DFT results

Crystal	Symmetry	Theory	Computed bandgap with any SOC correction, minus the depth of the hole polaron level [eV]
K2SH2Se	Pm	derived from HSE06, and from the study of self-trapping (r²SCAN+rVV10, with the carrier's self-interaction removed), with any spin-orbit correction	1.97